DFT results

formula & space group & method & remark & result \\
\hline
Bi$_{2}$Sb$_{2}$Se$_{3}$Te$_{3}$ & R3m & r²SCAN+rVV10 & - & net magnetic moment per formula unit 0.00 μB \\
(C$_{2}$H$_{5}$ON)(As$_{4}$O$_{6}$) & P$\bar{1}$ & HSE06+D3 & - & total magnetic moment 0.00 μB/formula unit \\
Se$_{6}$VZr$_{2}$ & P$\bar{3}$1m & r²SCAN+D3(BJ) & another spin order may be lower & total magnetic moment per formula unit 1.14 μB \\
Co$_{3}$Ge & Pm$\bar{3}$m & TPSS & - & net magnetic moment 3.12 μB/formula unit \\
Li$_{7}$Ni$_{5}$O$_{24}$V$_{6}$ & P$\bar{1}$ & r²SCAN+U & the magnetic order is undecided & net magnetic moment 9.00 μB/formula unit \\
Co$_{6}$PdPt & P4/mmm & r²SCAN+rVV10 & - & net moment 12.20 μB/formula unit \\
Heusler AlMn$_{2}$V & Fm$\bar{3}$m & WC & doubtful & total spin moment per formula unit 1.98 μB \\
MnU$_{2}$ & P6/mmm & vdW-DF-cx & - & net magnetic moment 1.11 μB/formula unit \\
GaMn$_{3}$N & Pm$\bar{3}$m & r2SCAN & - & magnetic moment 3.46 μB/formula unit \\
CdTe$_{2}$Zn & I$\bar{4}$2d & r2SCAN & - & net moment per formula unit 0.00 μB \\
Co$_{2}$Ni$_{6}$O$_{9}$ & P$\bar{3}$1m & HSE06 & - & total magnetic moment 0.00 μB/formula unit \\
Cs$_{4}$NiPtSb$_{4}$ & C2/m & r2SCAN & - & net moment per formula unit 0.00 μB \\